Formula; Space group; Theory; Result
Ir2ZnSi; P4/mmm; r²SCAN; "nearest neighbours (Ir–Si) 2.48 Å; nearest neighbours (Ir–Zn) 2.72 Å"
La2SbO2; I4/mmm; r²SCAN; "nearest neighbours (La–O) 2.37 Å; nearest neighbours (La–Sb) 3.67 Å"
Zr6PdPt; I4/mmm; r²SCAN; "nearest neighbours (Zr–Pd) 2.89 Å; nearest neighbours (Zr–Pt) 2.89 Å; nearest neighbours (Zr–Zr) 3.12 Å"
CsPHS3; Cm; r2SCAN+rVV10; "nearest neighbours (H–S) 1.42 Å; nearest neighbours (P–S) 1.97 Å; nearest neighbours (Cs–S) 3.59 Å"
Ca2Gd2NiMnO8; Cm; r2SCAN+U; "nearest neighbours (Mn–O) 1.86 Å; nearest neighbours (Ni–O) 1.98 Å; nearest neighbours (Ca–O) 2.18 Å; nearest neighbours (Gd–O) 2.18 Å"
LaCr4N4; I4/m; r²SCAN; "nearest neighbours (Cr–N) 1.98 Å; nearest neighbours (La–N) 2.61 Å"
AcZn2VN4; I-42m; r²SCAN; "nearest neighbours (V–N) 1.82 Å; nearest neighbours (Zn–N) 2.09 Å; nearest neighbours (Ac–N) 2.58 Å"
Cs2KPuCl6; P2_1/c; r2SCAN+rVV10; "nearest neighbours (Pu–Cl) 2.71 Å; nearest neighbours (K–Cl) 3.01 Å; nearest neighbours (Cs–Cl) 3.46 Å"
Na2Sr2US6; C2/m; r2SCAN+rVV10; "nearest neighbours (U–S) 2.55 Å; nearest neighbours (Na–S) 2.86 Å; nearest neighbours (Sr–S) 2.93 Å"
NiFe(PO4)2; R3; r2SCAN+U; "nearest neighbours (P–O) 1.51 Å; nearest neighbours (Fe–O) 1.92 Å; nearest neighbours (Ni–O) 1.97 Å"
Y5RuRh4; P4/mmm; r²SCAN; "nearest neighbours (Y–Rh) 2.93 Å; nearest neighbours (Y–Ru) 2.93 Å"
MnNbF6; Fm-3m; r2SCAN+U; "nearest neighbours (Nb–F) 1.98 Å; nearest neighbours (Mn–F) 2.11 Å"
LaZn2InAl; I-4m2; r²SCAN; "nearest neighbours (Zn–Zn) 2.43 Å; nearest neighbours (Zn–Al) 2.69 Å; nearest neighbours (Zn–In) 2.69 Å; nearest neighbours (La–Zn) 3.30 Å"
PbPdO2; Imma; r²SCAN; "nearest neighbours (Pd–O) 2.04 Å; nearest neighbours (Pb–O) 2.35 Å"
Ce3AlVS7; P6_3; r²SCAN; "nearest neighbours (Al–S) 2.23 Å; nearest neighbours (V–S) 2.52 Å; nearest neighbours (Ce–S) 2.87 Å"
TiF4; P-1; r2SCAN+rVV10; nearest neighbours (Ti–F) 1.74 Å